DFT-r2SCAN run on trigonal caesium nitrite (CsNO2) in No. 152 finished: CV at 50 K = 43.6 J/(mol K), CV at 100 K = 62.8 J/(mol K), CV at 200 K = 72.4 J/(mol K), CV at 298 K = 77.2 J/(mol K), CV at 600 K = 88.4 J/(mol K), CV at 1000 K = 94.4 J/(mol K)